Al2Ti3O5 (Pmma)
functional: r²SCAN+U
formation energy: -2.6 eV per atom

CsNa3S2 (P-4m2)
functional: r²SCAN
volume: 29 Å³ per atom

AlBP2 (R3m), +2% uniaxial strain along [0001]
functional: r²SCAN
energy relative to the unstrained cell: 5.222 meV/atom
uniaxial stress, positive in tension: 5.290 GPa

P21/m ZrTe3(001) deposited on Fd-3m Ge(100)
functional: r²SCAN+rVV10
remark: this method failed a lab check: work of separation
work of separation: 0.725 J/m²

Pbca HfO2(001) on I-42d SiO2(110)
functional: r²SCAN+rVV10
shortest distance across: 1.65 Å

WMoS4 (P-3m1), F(S), site 2d at 1/3 2/3 0.31
functional: r²SCAN+rVV10 with HSE06 band edges
unpaired electrons (charge +1): 0.00
unpaired electrons (charge 0): 1

P4/nmm BaZrN2(001)/P42/mnm NiF2(100) junction
functional: r²SCAN+rVV10 with HSE06 band edges
valence offset (film less substrate): 3.79 eV
conduction offset (film less substrate): -0.212 eV

BaNiAl9 (P63/mmc)
functional: r²SCAN
states at the Fermi level: 0.32 per eV per atom

Rb2NaBi (P63/mmc)
functional: LDA
lowest optical phonon at the zone centre (negative if imaginary): 28.96 cm⁻¹

HfVMn4 (R3m)
functional: r²SCAN
mean interband ε2 from 800 to 2500 nm: 30

RbScF4 (Cmcm)
functional: r²SCAN shifted to the HSE06 gap
refractive index at 589 nm (along a): 1.42
refractive index at 589 nm (along b): 1.44
refractive index at 589 nm (along c): 1.45

cubic dysprosium digermanate(2 1 1) surface
functional: r²SCAN
surface energy: 2.0 J/m²

Cs3CuMn2Cl9 (C2/m)
functional: r²SCAN+U+rVV10 shifted to the HSE06 gap
refractive index at long wavelengths: 2.03
electronic permittivity: 4.14
refractive index at 589 nm: 2.55
birefringence at long wavelengths: 0.235
birefringence at 589 nm: 1.494
onset of direct absorption at 1 per μm: 1.55 eV

Li4Mn8Fe3AlO16 (Pm)
functional: r²SCAN+U
bulk modulus: 99 GPa

Cr2GaC (P63/mmc)
functional: r²SCAN+SOC
orbital moments (spins along a, Cr): -0.013 μB

CaPdBi (Pnma)
functional: r²SCAN
field gradient Vzz (Ca): 0.43 ×10²¹ V/m²
field gradient's asymmetry (Ca): 0.81
quadrupole coupling size (Ca): 0.422 MHz
highest NQR line (Ca): 0.084 MHz
field gradient Vzz (Pd): 3.69 ×10²¹ V/m²
field gradient's asymmetry (Pd): 0.17

Tl3Zn2MnF9 (P-3m1)
functional: r²SCAN+U
Curie Weiss temperature: -8.2 K

Sr2Pt3Zn4Al (P-4m2)
functional: r²SCAN
theoretical band gap with spin-orbit coupling: 0.00 eV

La4O4SeS2 (Amm2)
functional: r²SCAN+rVV10
bulk modulus: 87 GPa

V2Al (Fmmm)
functional: r²SCAN
remark: the magnetic order is undecided
largest atomic moment: 0.52 μB
magnetisation: 0.00 T
size of the spin polarisation at Fermi level: 0.00 %
lead of parallel spins over the best other order: -1 meV per magnetic atom

Hg4SiGe3Te4 (P3m1), -0.75% biaxial strain in the (0001) plane
functional: GGA-PBEsol
volume: 25 Å³ per atom

VBO4 (P-1)
functional: r²SCAN
distance to the next valence band: 0.04 eV

Co5Ru (Cm)
functional: r²SCAN
states at the Fermi level per eV per atom of its element (Co 3d): 0.58
states at the Fermi level per eV per atom of its element (Ru 4d): 0.59

GaAl2P3 (Cc)
functional: r²SCAN+SOC
undoped Seebeck coefficient (900 K): -215 μV/K

Sc5PdAu4 (P4/mmm)
functional: r²SCAN
wavelength (dip in reflectance): 500 nm
reflectance (dip in reflectance): 23 %

RaCe2CoS5 (I4/mcm)
functional: r²SCAN
band centre from the valence band top (filled shells, S 3p): -3.16 eV

Sr3Al2P4 (C2/c)
functional: r²SCAN
elastic constant (C44): 31.7 GPa
elastic constant (C55): 29.4 GPa
elastic constant (C66): 37.5 GPa
elastic constant (C15): -7.5 GPa
elastic constant (C25): 0.1 GPa
elastic constant (C35): 13.2 GPa

LuCrO4 (I4122)
functional: r²SCAN+U
bulk modulus: 149 GPa

ScTiCo2 (P4/mmm)
functional: r²SCAN
states at the Fermi level per eV per atom of its element (Sc 3d): 0.25
states at the Fermi level per eV per atom of its element (Ti 3d): 0.59
states at the Fermi level per eV per atom of its element (Co 3d): 0.15

Sc6Al2N (Fm-3m)
functional: r²SCAN
log moment slope with log volume: 1.82
hydrostatic bulk modulus: 82.7 GPa

CrCoNiRh (Pmmm)
functional: r²SCAN
site moments (Cr): 2.77 μB
site moments (Co): -1.92 μB
site moments (Ni): -0.46 μB
site moments (Rh): -0.48 μB

B2 TiOs (Pm-3m)
functional: GGA-PBEsol
formation energy: -0.7 eV per atom